Computed values

Tm2RuB6 in Pbam | r2SCAN | unscreened Drude plasma frequency ħω_p 1.74 eV | unscreened plasma energy (minimum over polarisation directions) 1.32 eV | energy of the lowest-lying plasmon 20.58 eV | solar absorptivity of the opaque material 54 % | visible transmittance T_vis at a film thickness of 10 nm 23 % | bandwidth of hyperbolic dispersion 0.00 eV
CoTi in #221, +2% biaxial strain in the (110) plane, other dimensions held | PBEsol+SOC | magnetic moment 0.4 μ_B/atom
As2BaO8Zn2 in #14, Cr_Zn, site 4e at 0.08 0.69 0.06, in the growth that favours it most | r2SCAN with HSE06 band edges (remark: further charges may be stable) | defect formation energy with EF halfway between the VBM and CBM 1.36 eV
AuKPS2Se in #12 | r2SCAN+rVV10 | main component Vzz of the EFG tensor at Se 50.6 ×10²¹ V/m² | η of the EFG at Se 0.10 | main component Vzz of the EFG tensor at S 16.9 ×10²¹ V/m² | η of the EFG at S 0.95 | S quadrupolar coupling constant CQ (absolute value) 28.4 MHz | highest nuclear quadrupole resonance frequency of sulfur 16.2 MHz
BaGdZn2Ge2 in P63/mmc | r2SCAN | cell volume per atom 24 Å^3/atom
Au3O6Sc in #2 | WC | calculated energy band gap 1.0 eV
Cu3Sr2Zn5 in #115 | r2SCAN | unscreened Drude plasma frequency ħω_p 5.30 eV | unscreened plasma energy (minimum over polarisation directions) 4.20 eV | energy of the lowest-lying plasmon 10.80 eV | localized surface plasmon resonance quality factor −ε1/ε2 at 633 nm 1.5 | solar absorptivity of the opaque material 24 % | visible transmittance T_vis at a film thickness of 10 nm 35 %
LiNbO6W in #113, conduction electrons | HSE06+SOC | maximum S²σ/τ at room temperature 34 ×10¹⁰ W/(m K² s) | maximum S²σ/τ at 600 K 54 ×10¹⁰ W/(m K² s) | maximum S²σ/τ at 900 K 61 ×10¹⁰ W/(m K² s)
monoclinic Ag$_2$In$_2$SeS$_3$ in C2, samarium-for-silver substitution, in the growth that favours it most | r2SCAN+rVV10 with HSE06 band edges (remark: further charges may be stable) | defect formation energy with EF halfway between the VBM and CBM 1.83 eV
Li6Nd(BO3)3 in P21/c | r2SCAN (remark: 4f levels left out) | energy above the convex hull 6 meV/atom | ρ_calc 3.08 g/cm^3
film of orthorhombic Mo2C (111) on SiO2 (001) [I-42d] | r2SCAN+rVV10 with HSE06 band edges (remark: this method failed a lab check: a barrier's change between two metals on one substrate) | n-type SBH 3.06 eV | p-type SBH 4.77 eV
K3SeTaTe3 in #160, Bi_Te, 1 in 12 | r2SCAN | total spin moment per cell 1 μ_B | maximum spin magnetic moment on a single atom 0.305 μ_B
YP2O7 in Pa-3 | HSE06 | calculated energy band gap 0.0 eV
Mg2Se4Si in #227 | PET-OMat-S (machine-learned potential) | cell volume per atom 23 Å^3/atom
CaGa2Se4 in I422 | r2SCAN+rVV10 | ⟨q_Bader⟩(Ca) 1.56 e | ⟨q_Bader⟩(Ga) 1.07 e | ⟨q_Bader⟩(Se) -0.92 e
InS in Pnnm, +1.6% biaxial strain in the (001) plane, other dimensions held | r2SCAN | calculated energy band gap 1.8 eV; vs expt.: unstrained InS (orthorhombic, Pnnm): band gap 2.07 eV (4.2 K)
B4OsYb in #55 | r2SCAN | calculated Eg^SOC 0.00 eV
Mn2Fe3Ge in P63/mmc | PBEsol | formation energy from the elements 0.0 eV atom⁻¹
LaTiClF6 in P21/m | r2SCAN | stabilization energy due to electron self-trapping 1.32 eV | electron polaron level depth (E_CBM − ε_pol) 2.68 eV | small electron polaron binding energy on a metal or metalloid site 1.32 eV
C9H12O3S in P21 | r2SCAN+rVV10 | formation energy from the elements -0.3 eV atom⁻¹
AuCuS3Se in #11 | r2SCAN | energy above the convex hull 40 meV/atom | E_coh per atom 3.22 eV atom⁻¹ | ρ_calc 5.93 g/cm^3 | spin-orbit-corrected formation energy per atom -0.108 eV atom⁻¹
NaBS2 in R-3c | r2SCAN | Na phonon band center 115 cm-1 | B phonon band center 646 cm-1 | S phonon band center 249 cm-1
AuCa6In2 in #136 | r2SCAN | average Bader volume per Ca atom 18.2 Å³ | average Bader volume per Au atom 38.8 Å³ | average Bader volume per In atom 66.2 Å³
K3Sb2(NO3)2F7 in C2/m, electrons | HSE06+SOC | maximum S²σ/τ at room temperature 13 ×10¹⁰ W/(m K² s) | maximum S²σ/τ at 600 K 15 ×10¹⁰ W/(m K² s) | maximum S²σ/τ at 900 K 15 ×10¹⁰ W/(m K² s)
BaH6IrNa in #216 | r2SCAN | highest phonon frequency ω_max 2038 cm-1 | phonon band centre 774 cm-1 | Debye temperature ΘD based on the mean phonon frequency ⟨ω⟩ 1486 K | maximum phonon gap width Δω_max 689 cm-1 | ZPE 144.0 meV/atom | cv at 298 K 0.317 J g⁻¹ K⁻¹
rocksalt NV, double counting: fixed, bands: pbesol, kelvin: 600 | PBEsol+DMFT at 600 K with a fixed double counting | percentage of magnetic-ion-derived states at the poorer edge of the DMFT gap Eg, reported as 0 if Eg is zero or set by a wide band 0.00 %
SrGa2Te4 in Cccm, at 600 K | r2SCAN+rVV10 | κ_lat 0.94 W/(m·K) | isotopically pure lattice thermal conductivity 0.95 W/(m·K) | κ_lat (grain size 100 nm) 0.76 W/(m·K) | phonon thermal diffusivity 0.75 mm²/s | volumetric heat capacity at constant volume 1.25 MJ/(m³ K) | heat-capacity-weighted mean anharmonic linewidth relative to frequency (%) 3.3
4H-SiC in P63mc, N on C's site next to interstitial O | r2SCAN | (+/-) defect level above the top of the valence band 1.41 eV
Fm-3m Pt(111) on P63/mmc Ta2AlC(0001) | r2SCAN+rVV10 | work of separation 6.18 J m⁻² | minimum interfacial distance 2.53 angstrom | contact potential difference Φ(Pt) − Φ(Ta2AlC) 0.645 eV
ordered Sn0.2Ge0.8 in #8, Bi_Sn (site 1 of 2), 1 in 6 | r2SCAN | lattice parameter a 13.77 angstrom | cell length b 4.165 angstrom | unit-cell edge length c 10.22 angstrom | mean distance between the dopant and its 4 nearest neighbours 2.750 angstrom | change in average atomic volume 1.717 %
As2Se3 in Pnma, interstitial H, in the growth that favours it most | r2SCAN+rVV10 with HSE06 band edges (remark: The perfect crystal gains by a distortion that a defect or a carrier set off in another calculation, so it is probably unstable at 0 K, and these numbers are for the undistorted form) | formation energy (charge +1, Fermi level at VBM) 0.38 eV | formation energy (charge -1, Fermi level at VBM) 2.13 eV
TiAg in Pmma | r2SCAN (remark: without LO-TO splitting) | ω_max(Γ) 220 cm-1